DFT results

According to PBE0, SbF₃ [Aea2] has a cell volume V (Z = 8) of 571.2 Å³.
At the r2SCAN level, anti-Ruddlesden-Popper Ca₄Sb₂O shows a cell volume V (Z = 2) of 357.5 Å³.
At the r2SCAN level, HgAg₂SiSe₄ [I4̄2m] shows a cell volume V (Z = 2) of 413.9 Å³.
According to PBEsol, Rb2ZrClI5 [I4mm] has a cell volume V (Z = 2) of 720.7 Å³.
According to r2SCAN+rVV10, PtK₂H₆ [Fm3̄m] has a cell volume V of 518.4 Å³, a number of atoms in the cell of 36 and a volume per atom of 14.40 Å³.
At the r2SCAN level, AuKRbAs [P2₁/m] shows a cell volume V of 249.9 Å³ and a number of atoms in the cell of 8.
According to r2SCAN+rVV10, Mg₃La₂Li₉As₇ [P6̄] has a cell volume V of 399.4 Å³ and a number of formula units Z of 1.
According to r2SCAN+D3(BJ), trigonal SbI₃ has a cell volume V (hexagonal axes) of 999.1 Å³, a number of atoms in the cell of 24 and a volume per atom of 41.63 Å³.